Cd1 Cu1 O2 (P-4m2) by PET-OMat-S (machine-learned potential) -> unit cell volume 49.59 Å³, number of atoms in the cell 4, volume per atom 12.40 Å³
Al3 As4 K6 Li3 Sb2 (C2/c) by r2SCAN+rVV10 -> unit cell volume (72 atoms) 1886 Å³
In2 La1 Pd3 (P6/mmm) by DFT-r2SCAN -> unit cell volume 125.2 Å³, number of atoms in the cell 6
CH3Br (Cmc2_1) by rVV10 -> unit cell volume (Z = 4) 255.0 Å³
Al2 In2 La1 Y1 (P-3m1) by DFT-r2SCAN -> unit cell volume (6 atoms) 148.0 Å³
InAlSb2 (P-4m2) by PET-MAD-S 1.6+D3(BJ) (machine-learned potential) -> unit cell volume 126.4 Å³, number of formula units Z 1
C1 Ga1 V2 (R-3m) by DFT-r2SCAN -> unit cell volume (hexagonal axes) 142.9 Å³, number of formula units Z 3, volume per atom 11.90 Å³
Ba1 Cu1 (R-3m) by DFT-r2SCAN -> unit cell volume (hexagonal axes, Z = 6) 430.1 Å³, volume per atom 35.84 Å³
C1 Co4 N1 (Fdd2) by DFT-PBEsol -> unit cell volume 423.5 Å³, number of formula units Z 8
L12 AuCu3 (Pm-3m) by DFT-PBEsol -> unit cell volume (Z = 1) 51.24 Å³, volume per atom 12.81 Å³
Li2Tl2STe3 (C2) by HSEsol -> unit cell volume 480.7 Å³, number of formula units Z 2
As1 S2 Sb2 (C2/m) by HSE06+D3 -> unit cell volume (Z = 4) 481.0 Å³
CsCl-type TiOs by MACE-MPA-0 (machine-learned potential) -> unit cell volume 29.53 Å³, number of formula units Z 1
C12H10FN3O (P2_1) by r2SCAN+rVV10 -> unit cell volume (54 atoms) 513.0 Å³
Al1 In2 N4 Y1 (Pm) by DFT-PBE -> unit cell volume 120.2 Å³, number of atoms in the cell 8
ilmenite-type zinc metastannate by DFT-PBEsol -> unit cell volume (hexagonal axes) 342.2 Å³, number of atoms in the cell 30
YCuOS (Pmm2) by DFT-PBE -> unit cell volume 69.80 Å³, number of formula units Z 1
Au5Tl (Cmmm) by DFT-PBEsol -> unit cell volume 217.2 Å³, number of formula units Z 2
cadmium pyroniobate (C2/m) by SevenNet-0 (machine-learned potential) -> unit cell volume (Z = 2) 358.3 Å³
Ba1 Ge1 Li2 O4 (I-42m) by PBEsol+D3(BJ) -> unit cell volume 201.5 Å³, number of formula units Z 2
Pb2HgSSe2 (Imm2) by PET-MAD-S 1.6 (machine-learned potential) -> unit cell volume 320.2 Å³, number of atoms in the cell 12, volume per atom 26.69 Å³
Ag1 In2 Zn1 (Amm2) by DFT-r2SCAN -> unit cell volume 166.8 Å³, number of atoms in the cell 8
spinel CuCr2Se4 by DFT-PBE -> unit cell volume (Z = 8) 1125 Å³
Sn1 Ti3 (Fm-3m) by DFT-r2SCAN -> unit cell volume (16 atoms) 287.0 Å³, volume per atom 17.94 Å³